First-principles data

V4Se3S5 in Cm by r²SCAN+D3(BJ)-ATM → unit-cell volume 460.1 Å³, number of atoms in the cell 24
LaNi₂Sn₂ in I4/mmm by MACE-MPA-0 (machine-learned potential) → unit-cell volume (Z = 2) 212.7 Å³
YCuSi in P4/nmm by DFT-r2SCAN → unit-cell volume 110.0 Å³, number of atoms in the cell 6
LaPdCuSn2 in P21/m by PET-OMat-S (machine-learned potential) → unit-cell volume 225.5 Å³, number of atoms in the cell 10